PBEsol+DMFT predicts that TiCoCuNi (space group F-43m, no. 216) has an electronic heat capacity coefficient of 14.736 mJ/(mol K²). PBEsol+DMFT predicts that a (0001)-oriented surface of Ti2Pd2Sn (space group R-3m, no. 166) (9.5 Å thick) has an electronic heat capacity coefficient of 14.830 mJ/(mol K²). PBEsol+DMFT predicts that Rb2VI5Br (space group I4mm, no. 107) has an electronic heat capacity coefficient of 90.99 mJ/(mol K²). r²SCAN predicts that Ba5B4TeO14 (space group P4/mnc, no. 128) has a S_vib(50 K) of 62 J/(mol K), a S_vib(100 K) of 175 J/(mol K), a S_vib(200 K) of 370 J/(mol K), a S_vib(298 K) of 521 J/(mol K), a S_vib(600 K) of 852 J/(mol K) and a S_vib(1000 K) of 1133 J/(mol K). r2SCAN+rVV10 gives Y6Te3SeS2 (space group C2/m, no. 12) an energy above the hull (EAH) of 38 meV per atom, an atomization energy per atom of 5.44 eV/atom, a density of states at the Fermi level of 0.30 per eV per atom, an unrenormalised electronic heat capacity coefficient of 8.6 mJ/(mol K²), a density of 5.80 g/cm3 and an energy of formation including the spin-orbit interaction of -1.895 eV/atom. r²SCAN predicts that Ca2PdSi (space group P21/m, no. 11) has an energy above the hull (EAH) of 51 meV per atom, an atomization energy per atom of 3.91 eV/atom, a density of states at the Fermi level of 0.28 per eV per atom, an unrenormalised electronic heat capacity coefficient of 2.60 mJ/(mol K²) and a density of 3.61 g/cm3. r2SCAN+rVV10 gives CuMnTe2 (space group P-4m2, no. 115) an energy above the hull (EAH) of 71 meV per atom, an atomization energy per atom of 3.41 eV/atom, a density of states at the Fermi level of 0.38 per eV per atom, an unrenormalised electronic heat capacity coefficient of 3.60 mJ/(mol K²), a density of 5.69 g/cm3 and an energy of formation including the spin-orbit interaction of -0.254 eV/atom. r²SCAN predicts that YMgTl (space group P-62m, no. 189) has an energy above the hull (EAH) of 0.0 meV per atom, an atomization energy per atom of 3.09 eV/atom, a density of states at the Fermi level of 0.10 per eV per atom, an unrenormalised electronic heat capacity coefficient of 0.72 mJ/(mol K²), a density of 6.94 g/cm3 and an energy of formation including the spin-orbit interaction of -0.500 eV/atom.